Computed values

1. orthorhombic Cu₂S₂Se₂SiZn in Fmm2, -3% biaxial strain in the (001) plane: DFT (PBEsol) wavenumber of the lowest-lying optical phonon at the Brillouin zone centre (negative if imaginary) 68.49 cm^-1
2. polar orthorhombic hafnia in Pca2₁, point defect V_Hf, in the growth that favours it most: r2SCAN with HSE06 band edges defect formation energy at the valence band maximum (q = +3) 4.62 eV, defect formation energy at the valence band maximum (q = +1) 5.92 eV, defect formation energy at the valence band maximum (q = 0) 7.13 eV, defect formation energy at the valence band maximum (q = -1) 8.47 eV, defect formation energy at the valence band maximum (q = -2) 10.13 eV, defect formation energy at the valence band maximum (q = -3) 11.78 eV
3. Zr2CoSi in P21/m: r2SCAN meta-GGA partial DOS of Zr 4d states at EF per eV and Zr atom 0.98, partial DOS of Co 3d states at EF per eV and Co atom 0.81, partial DOS of Si 3p states at EF per eV and Si atom 0.31
4. Fm-3m NaBr(100) on Fdd2 Ba3P4(110): r2SCAN+rVV10 work of separation (WoS) 0.359 J/m², shortest nearest-neighbor distance across the interface 2.83 Å, dipole potential step across the interface 0.349 eV
5. KAuTe in P63/mmc: r2SCAN+rVV10 principal EFG component Vzz at the K site -0.27 ×10²¹ V/m², ηQ(K) 0.00, unsigned quadrupole coupling constant (QCC) of K 0.393 MHz, maximum potassium nuclear quadrupole resonance (NQR) frequency 0.196 MHz, principal EFG component Vzz at the Te site -40.6 ×10²¹ V/m², ηQ(Te) 0.00
6. rhombohedral CaLa₃Rh₈ in R3m: r2SCAN meta-GGA E_f -0.66 eV per atom
7. monoclinic Li₂MnNiO₈Ti₂ in C2/m: r2SCAN+U principal EFG component Vzz at the Ti site 5.20 ×10²¹ V/m², ηQ(Ti) 0.40, unsigned quadrupole coupling constant (QCC) of Ti 31.0 MHz, maximum titanium nuclear quadrupole resonance (NQR) frequency 6.54 MHz
8. rhombohedral Co₄MgTi₃ in R3̄m: r2SCAN meta-GGA magnetic moment per atom 0.25 μB/atom
9. orthorhombic HfPd₂Zr in Amm2: r2SCAN meta-GGA unsigned quadrupole coupling constant (QCC) of Zr 9.66 MHz, maximum zirconium nuclear quadrupole resonance (NQR) frequency 2.78 MHz
10. Fe3PdNi6 in P21/m: r2SCAN meta-GGA mean atomic volume 11.4 Å^3/atom
11. orthorhombic AgGa₂Sr₃ in Cmmm: r2SCAN meta-GGA incompressibility 33 GPa
12. cubic Cd₃PbTe₄ in P4̄3m: DFT (PBEsol) a 6.682 Å, density 5.872 g/cm^3, average nearest-neighbor distance 2.867 Å
13. rhombohedral Br₆In₂RbSc in R3̄: r2SCAN+rVV10 principal EFG component Vzz at the Br site -9.13 ×10²¹ V/m², ηQ(Br) 0.91, unsigned quadrupole coupling constant (QCC) of Br 68.2 MHz, maximum bromine nuclear quadrupole resonance (NQR) frequency 38.5 MHz
14. orthorhombic AlBMg₂O₅ in Pbam, at 600 K: r2SCAN meta-GGA frequency below which phonons contribute 50% of κL 155 cm^-1, frequency below which phonons contribute 90% of κL 366 cm^-1
15. cubic Br₂Hg₃Te₂ in I2₁3, p-type carriers: r2SCAN + SOC absolute Seebeck coefficient S(T = 900 K) at doping level N = 1e+18 cm⁻³ 823 μV K⁻¹, absolute Seebeck coefficient S(T = 900 K) at doping level N = 1e+19 cm⁻³ 625 μV K⁻¹, absolute Seebeck coefficient S(T = 900 K) at doping level N = 1e+20 cm⁻³ 426 μV K⁻¹, absolute Seebeck coefficient S(T = 900 K) at doping level N = 1e+21 cm⁻³ 228 μV K⁻¹
16. tetragonal NbPd₆Sb in P4/mmm: r2SCAN meta-GGA principal EFG component Vzz at the Nb site 0.28 ×10²¹ V/m², ηQ(Nb) 0.00, unsigned quadrupole coupling constant (QCC) of Nb 2.20 MHz, maximum niobium nuclear quadrupole resonance (NQR) frequency 0.367 MHz, principal EFG component Vzz at the Sb site 1.26 ×10²¹ V/m², ηQ(Sb) 0.00
17. rhombohedral HgSe₂Ti in R3m: r2SCAN meta-GGA mean atomic volume 25.2 Å^3/atom
18. MnV5O12 in C2: r2SCAN+U Bader volume averaged over Mn sites 9.7 Å³, Bader volume averaged over V sites 7.8 Å³, Bader volume averaged over O sites 16.1 Å³
19. Cu2NbO3 in P4/nmm: r2SCAN meta-GGA E_f -1.46 eV per atom
20. Pt2CuAl2 in P3m1: optB88-vdW mean atomic volume 16.2 Å^3/atom
21. orthorhombic GeLuRu in Pnma: r2SCAN meta-GGA Bader volume averaged over Lu sites 14.4 Å³, Bader volume averaged over Ru sites 20.8 Å³, Bader volume averaged over Ge sites 18.1 Å³
22. orthorhombic Ag₂GeHgS₂Te₂ in Fmm2, n-type conduction: HSE06 + SOC absolute Seebeck coefficient S(T = 900 K) at doping level N = 1e+18 cm⁻³ -179 μV K⁻¹, absolute Seebeck coefficient S(T = 900 K) at doping level N = 1e+19 cm⁻³ -217 μV K⁻¹, absolute Seebeck coefficient S(T = 900 K) at doping level N = 1e+20 cm⁻³ -124 μV K⁻¹
23. orthorhombic Ge₂IrTb (001) in Immm, half a layer of Tb termination above 2 Ge: r2SCAN meta-GGA azimuthally averaged tensile surface stress -0.8 N/m
24. orthorhombic AsO₈Sc₂V in Amm2, +0.75% biaxial strain in the (001) plane: evGW0@r2SCAN theoretical minimum direct band gap 6.387 eV, 50th-percentile optical transition energy 10.97 eV
25. rutile-type PdF2 in P42/mnm: r2SCAN meta-GGA Néel temperature 301 K, magnetic ordering temperature in the mean-field approximation 419 K, Curie–Weiss temperature -589 K, bandwidth of spin-wave excitations 125 meV, highest magnon speed 46 km s⁻¹, velocity of the slowest spin waves 22 km s⁻¹ [experiment: Néel temperature = 217 K (rutile)]
26. SrY₂O₄(001)/AlInAs₂(112) [zincblende (110)] junction: r2SCAN+rVV10 with HSE06 band edges valence band offset ΔEv (positive if lower in AlInAs₂) -3.23 eV, conduction band offset ΔEc (positive if lower in AlInAs₂) 0.68 eV
27. rhombohedral Bi₂O₃ (bismuth(III) oxide) in R3̄c: r2SCAN+D4 static dielectric constant ε0 47.4 [experiment: Bi2O3 (P21/c): static permittivity = 18.2 (298 K, at 2 MHz)]
28. orthorhombic CoTi₂O₅ (cobalt dititanate) in Cmcm, compare: mixture: RPBE against the same mixture relaxed again energy above the competing-phase mixture (RPBE) -25 meV/atom
29. trigonal IrO₆RhSr in P312, neutral point defect V_O, 27-atom cell, from the pure elements: DFT (PBEsol) (remark: doubtful) defect formation energy 2.48 eV
30. stannite Cu₂HgSiTe₄, copper–mercury anti-site defect pair, charge: 0: r2SCAN+rVV10 energy cost of swapping two nearby atoms 0.31 eV
31. orthorhombic Co₂FeLa₂ in Immm: r2SCAN meta-GGA mean atomic volume 20.2 Å^3/atom
32. tetragonal AlCo₂Ge in P4/mmm: SevenNet-0 (machine-learned potential) wavenumber of the lowest-lying optical phonon at the Brillouin zone centre (negative if imaginary) 100.4 cm^-1